Computed values

r2SCAN gives LiY2AlO (space group P4/mmm) a volumetric mass density of 4.07 g cm⁻³, a signed distance to the hull of all other phases (positive above) of -8 meV atom⁻¹, a cohesive energy of 4.75 eV atom⁻¹ and a density of states at the Fermi level of 0.16 per eV per atom.
r2SCAN gives Pt5CoAs (space group P4/mmm) an arsenic 4p occupation number per atom of 3.5 and a centre of gravity of the occupied As 4p states with respect to the Fermi energy of -5.59 eV.
MACE-MPA-0 (machine-learned potential) predicts that KPbTa2O6 (space group Fm-3m) has a polycrystalline shear modulus in the Voigt-Reuss-Hill approximation of 80.54 GPa, an E_Hill of 208.4 GPa, an elastic constant C11 of 310.5 GPa, an elastic constant C12 of 97.31 GPa, an elastic constant C44 of 66.69 GPa and a Poisson's ratio (Hill) of 0.294.
r2SCAN+rVV10 predicts that C15H12N2O6 (space group P-1) has a formation energy per atom of -0.24 eV atom⁻¹.
r2SCAN gives AlCu2Y2 (space group Immm) a CIELAB lightness of 84, a CIELAB red-green coordinate a* of -2, a CIELAB b* of 16 and a C* of 16.
r2SCAN predicts that Sc3O2F5 (space group Pnma) (300 K) has an upper cut-off frequency enclosing 50% of the integrated spectral thermal conductivity κ(ω) for 100 nm grains of 108 cm⁻¹ and an upper cut-off frequency enclosing 90% of the integrated spectral thermal conductivity κ(ω) for 100 nm grains of 276 cm⁻¹.
r2SCAN gives AgMgLaCa (space group P4mm) a mean local plus induced spin moment per La atom of 0.23 Bohr magnetons.
r2SCAN+rVV10 predicts that C10H10Cd2N4O10 (space group P21/c) has an average QTAIM charge of Cd of 1.41 e, an average QTAIM charge of C of 1.09 e, an average QTAIM charge of O of -1.26 e, an average QTAIM charge of N of -1.33 e and an average QTAIM charge of H of 0.43 e.